| Crystal | Space group | Functional | Result |
|---|---|---|---|
| GeCSn14 | F-43m | GFN1-xTB (tight binding) | unit-cell volume 1903 Å³; number of formula units Z 4; volume per atom 29.73 Å³ |
| copper tungstate | Cmmm | r2SCAN+U | unit-cell volume (12 atoms) 137.9 Å³ |